Pd$_{3}$Ag$_{4}$ (Immm) was studied in DFT (r2SCAN), where its unscreened Drude plasma energy equals 6.22 eV, its smallest principal Drude plasma energy ħω_p equals 5.31 eV, its negative of the ratio of the real to the imaginary part of the permittivity at 633 nm equals 0.47, its solar absorptance at zero transmittance equals 35 %, its VLT (10 nm film) equals 33 % and its spectral width of the hyperbolic regime equals 0.00 eV.
SrInSn (P$\bar{6}$m2) was studied in DFT (r2SCAN), where its unscreened Drude plasma energy equals 4.42 eV, its smallest principal Drude plasma energy ħω_p equals 3.07 eV, its energy of the lowest-lying plasmon equals 11.30 eV, its onset of interband transitions equals 0.52 eV, its solar absorptance at zero transmittance equals 51 % and its VLT (10 nm film) equals 26 %.
Within DFT (r2SCAN), Y2IrSn2 (C2/m) is found to have an unscreened Drude plasma energy of 2.84 eV, a smallest principal Drude plasma energy ħω_p of 2.27 eV, an energy of the lowest-lying plasmon of 14.69 eV, a solar absorptance at zero transmittance of 51 %, a VLT (10 nm film) of 29 % and a spectral width of the hyperbolic regime of 0.00 eV.
Within DFT (r2SCAN), LaNiRhGaSb (P4/nmm) is found to have an unscreened Drude plasma energy of 3.26 eV, a smallest principal Drude plasma energy ħω_p of 2.67 eV, an energy of the lowest-lying plasmon of 13.64 eV, a negative of the ratio of the real to the imaginary part of the permittivity at 633 nm of 0.04, a solar absorptance at zero transmittance of 47 % and a VLT (10 nm film) of 31 %.
Within DFT (r2SCAN), NiAgSn$_{2}$ (P$\bar{3}$m1) is found to have an unscreened Drude plasma energy of 6.42 eV, a smallest principal Drude plasma energy ħω_p of 4.70 eV, an energy of the lowest-lying plasmon of 13.18 eV, a negative of the ratio of the real to the imaginary part of the permittivity at 633 nm of 0.31, a solar absorptance at zero transmittance of 32 % and a VLT (10 nm film) of 24 %.
Ba3Pd7Cu2 (R-3m) was studied in DFT (r2SCAN), where its unscreened Drude plasma energy equals 1.83 eV, its smallest principal Drude plasma energy ħω_p equals 1.58 eV, its energy of the lowest-lying plasmon equals 21.13 eV, its solar absorptance at zero transmittance equals 48 %, its VLT (10 nm film) equals 22 % and its spectral width of the hyperbolic regime equals 0.00 eV.
Within DFT (r2SCAN), Fe$_{2}$Ni (P$\bar{3}$m1) is found to have an unscreened Drude plasma energy of 6.80 eV, a smallest principal Drude plasma energy ħω_p of 6.31 eV, an energy of the lowest-lying plasmon of 11.57 eV, a negative of the ratio of the real to the imaginary part of the permittivity at 633 nm of 0.35, a solar absorptance at zero transmittance of 34 % and a VLT (10 nm film) of 22 %.
Sr$_{2}$AgAu$_{6}$Ga (C2/m) was studied in DFT (r2SCAN), where its unscreened Drude plasma energy equals 4.18 eV, its smallest principal Drude plasma energy ħω_p equals 3.28 eV, its negative of the ratio of the real to the imaginary part of the permittivity at 633 nm equals 0.50, its solar absorptance at zero transmittance equals 36 %, its VLT (10 nm film) equals 30 % and its spectral width of the hyperbolic regime equals 0.00 eV.
La$_{2}$RuIn (Cmcm) was studied in DFT (r2SCAN), where its unscreened Drude plasma energy equals 3.09 eV, its smallest principal Drude plasma energy ħω_p equals 1.78 eV, its energy of the lowest-lying plasmon equals 11.80 eV, its solar absorptance at zero transmittance equals 45 %, its VLT (10 nm film) equals 23 % and its spectral width of the hyperbolic regime equals 0.00 eV.
Within DFT (r2SCAN), ScNi$_{2}$In (P6$_{3}$/mmc) is found to have an unscreened Drude plasma energy of 4.48 eV, a smallest principal Drude plasma energy ħω_p of 4.16 eV, an energy of the lowest-lying plasmon of 12.98 eV, a negative of the ratio of the real to the imaginary part of the permittivity at 633 nm of 0.33, a solar absorptance at zero transmittance of 41 % and a VLT (10 nm film) of 40 %.
Within DFT (r2SCAN), YSc$_{2}$MgPt$_{4}$ (R$\bar{3}$m) is found to have an unscreened Drude plasma energy of 5.19 eV, a smallest principal Drude plasma energy ħω_p of 4.98 eV, an energy of the lowest-lying plasmon of 11.98 eV, a negative of the ratio of the real to the imaginary part of the permittivity at 633 nm of 0.70, a solar absorptance at zero transmittance of 33 % and a VLT (10 nm film) of 38 %.
SrAu$_{5}$ (F$\bar{4}$3m) was studied in DFT (r2SCAN), where its unscreened Drude plasma energy equals 4.33 eV, its negative of the ratio of the real to the imaginary part of the permittivity at 633 nm equals 0.41, its solar absorptance at zero transmittance equals 40 %, its VLT (10 nm film) equals 28 % and its average imaginary part of the interband relative permittivity (800–2500 nm) equals 29.
MnSn$_{2}$ (I4/mcm) was studied in DFT (r2SCAN), where its unscreened Drude plasma energy equals 3.98 eV, its smallest principal Drude plasma energy ħω_p equals 3.06 eV, its energy of the lowest-lying plasmon equals 14.72 eV, its negative of the ratio of the real to the imaginary part of the permittivity at 633 nm equals 0.47, its solar absorptance at zero transmittance equals 31 % and its VLT (10 nm film) equals 15 %.
ScCu2Al (Fm-3m) was studied in DFT (r2SCAN), where its unscreened Drude plasma energy equals 5.14 eV, its energy of the lowest-lying plasmon equals 14.61 eV, its negative of the ratio of the real to the imaginary part of the permittivity at 633 nm equals 0.37, its solar absorptance at zero transmittance equals 45 %, its VLT (10 nm film) equals 39 % and its average imaginary part of the interband relative permittivity (800–2500 nm) equals 21.
Within DFT (r2SCAN), WRh$_{6}$Sn (P4/mmm) is found to have an unscreened Drude plasma energy of 4.41 eV, a smallest principal Drude plasma energy ħω_p of 3.89 eV, a solar absorptance at zero transmittance of 34 %, a VLT (10 nm film) of 8 %, a spectral width of the hyperbolic regime of 0.00 eV and an average imaginary part of the interband relative permittivity (800–2500 nm) of 49.
Ca$_{4}$Au$_{3}$Si (Pmm2) was studied in DFT (r2SCAN), where its unscreened Drude plasma energy equals 3.35 eV, its smallest principal Drude plasma energy ħω_p equals 2.47 eV, its energy of the lowest-lying plasmon equals 11.49 eV, its negative of the ratio of the real to the imaginary part of the permittivity at 633 nm equals 0.16, its solar absorptance at zero transmittance equals 43 % and its VLT (10 nm film) equals 42 %.
Within DFT (r2SCAN), HfTiRu (Imma) is found to have an unscreened Drude plasma energy of 3.05 eV, a smallest principal Drude plasma energy ħω_p of 2.73 eV, an energy of the lowest-lying plasmon of 16.08 eV, a solar absorptance at zero transmittance of 39 %, a VLT (10 nm film) of 17 % and a spectral width of the hyperbolic regime of 0.00 eV.
Within DFT (r2SCAN), LaGa$_{2}$Al (Ama2) is found to have an unscreened Drude plasma energy of 3.64 eV, a smallest principal Drude plasma energy ħω_p of 2.76 eV, an energy of the lowest-lying plasmon of 13.21 eV, a negative of the ratio of the real to the imaginary part of the permittivity at 633 nm of 0.36, a solar absorptance at zero transmittance of 37 % and a VLT (10 nm film) of 19 %.
MgNiIrAl (F$\bar{4}$3m) was studied in DFT (r2SCAN), where its unscreened Drude plasma energy equals 4.68 eV, its smallest principal Drude plasma energy ħω_p equals 4.16 eV, its energy of the lowest-lying plasmon equals 18.56 eV, its negative of the ratio of the real to the imaginary part of the permittivity at 633 nm equals 0.53, its solar absorptance at zero transmittance equals 36 % and its VLT (10 nm film) equals 31 %.
Within DFT (r2SCAN), MgZr$_{6}$In (Pm$\bar{3}$) is found to have an unscreened Drude plasma energy of 2.78 eV, an energy of the lowest-lying plasmon of 15.40 eV, a negative of the ratio of the real to the imaginary part of the permittivity at 633 nm of 0.47, a solar absorptance at zero transmittance of 33 %, a VLT (10 nm film) of 21 % and an average imaginary part of the interband relative permittivity (800–2500 nm) of 60.
Ca$_{4}$PtAu (P4/mmm) was studied in DFT (r2SCAN), where its unscreened Drude plasma energy equals 3.37 eV, its energy of the lowest-lying plasmon equals 3.32 eV, its transparency window width above the plasmon energy equals 0.00 eV, its negative of the ratio of the real to the imaginary part of the permittivity at 633 nm equals 0.72, its solar absorptance at zero transmittance equals 38 % and its VLT (10 nm film) equals 39 %.
La$_{3}$Ag$_{4}$Al$_{2}$ (C2/m) was studied in DFT (r2SCAN), where its unscreened Drude plasma energy equals 3.22 eV, its smallest principal Drude plasma energy ħω_p equals 2.67 eV, its energy of the lowest-lying plasmon equals 11.52 eV, its negative of the ratio of the real to the imaginary part of the permittivity at 633 nm equals 0.58, its solar absorptance at zero transmittance equals 38 % and its VLT (10 nm film) equals 35 %.
Within DFT (r2SCAN), CaNiGe (P4/nmm) is found to have an unscreened Drude plasma energy of 4.20 eV, a smallest principal Drude plasma energy ħω_p of 2.74 eV, an energy of the lowest-lying plasmon of 14.16 eV, a solar absorptance at zero transmittance of 48 %, a VLT (10 nm film) of 35 % and a spectral width of the hyperbolic regime of 0.00 eV.
AuTe2Se (C2/m) was studied in r2SCAN+rVV10, where its unscreened Drude plasma energy equals 7.15 eV, its smallest principal Drude plasma energy ħω_p equals 5.51 eV, its energy of the lowest-lying plasmon equals 17.29 eV, its negative of the ratio of the real to the imaginary part of the permittivity at 633 nm equals 1.4, its solar absorptance at zero transmittance equals 19 % and its VLT (10 nm film) equals 20 %.
Y$_{3}$MgRhIr$_{2}$Sn$_{2}$ (Amm2) was studied in DFT (r2SCAN), where its unscreened Drude plasma energy equals 3.13 eV, its smallest principal Drude plasma energy ħω_p equals 1.97 eV, its energy of the lowest-lying plasmon equals 14.69 eV, its solar absorptance at zero transmittance equals 44 %, its VLT (10 nm film) equals 26 % and its spectral width of the hyperbolic regime equals 0.00 eV.
Pt$_{5}$ZnGe (P4/mmm) was studied in DFT (r2SCAN), where its unscreened Drude plasma energy equals 5.32 eV, its smallest principal Drude plasma energy ħω_p equals 4.93 eV, its energy of the lowest-lying plasmon equals 21.63 eV, its negative of the ratio of the real to the imaginary part of the permittivity at 633 nm equals 0.14, its solar absorptance at zero transmittance equals 34 % and its VLT (10 nm film) equals 16 %.
Within DFT (r2SCAN), V$_{7}$Ir (I4/mmm) is found to have an unscreened Drude plasma energy of 5.15 eV, a smallest principal Drude plasma energy ħω_p of 4.17 eV, an energy of the lowest-lying plasmon of 10.90 eV, a negative of the ratio of the real to the imaginary part of the permittivity at 633 nm of 0.07, a solar absorptance at zero transmittance of 35 % and a VLT (10 nm film) of 16 %.
ScTa$_{2}$Fe$_{3}$ (P4/mmm) was studied in DFT (r2SCAN), where its unscreened Drude plasma energy equals 3.22 eV, its energy of the lowest-lying plasmon equals 19.44 eV, its solar absorptance at zero transmittance equals 44 %, its VLT (10 nm film) equals 19 % and its average imaginary part of the interband relative permittivity (800–2500 nm) equals 33.
Sc$_{2}$ZrNi$_{3}$Al$_{3}$ (Amm2) was studied in DFT (r2SCAN), where its unscreened Drude plasma energy equals 3.80 eV, its smallest principal Drude plasma energy ħω_p equals 2.83 eV, its energy of the lowest-lying plasmon equals 15.68 eV, its solar absorptance at zero transmittance equals 42 %, its VLT (10 nm film) equals 18 % and its spectral width of the hyperbolic regime equals 0.00 eV.
Within DFT (r2SCAN), HfMn2 (P63/mmc) is found to have an unscreened Drude plasma energy of 1.98 eV, an energy of the lowest-lying plasmon of 7.92 eV, a negative of the ratio of the real to the imaginary part of the permittivity at 633 nm of 0.02, a solar absorptance at zero transmittance of 42 %, a VLT (10 nm film) of 20 % and an average imaginary part of the interband relative permittivity (800–2500 nm) of 39.
SrNi$_{2}$Al (P6$_{3}$/mmc) was studied in DFT (r2SCAN), where its unscreened Drude plasma energy equals 4.87 eV, its smallest principal Drude plasma energy ħω_p equals 2.17 eV, its energy of the lowest-lying plasmon equals 5.71 eV, its negative of the ratio of the real to the imaginary part of the permittivity at 633 nm equals 0.22, its solar absorptance at zero transmittance equals 41 % and its VLT (10 nm film) equals 35 %.
Within DFT (r2SCAN), LaCoZn$_{2}$Ga (P4/mmm) is found to have an unscreened Drude plasma energy of 2.93 eV, a smallest principal Drude plasma energy ħω_p of 2.85 eV, an energy of the lowest-lying plasmon of 13.15 eV, a solar absorptance at zero transmittance of 51 %, a VLT (10 nm film) of 24 % and a spectral width of the hyperbolic regime of 0.00 eV.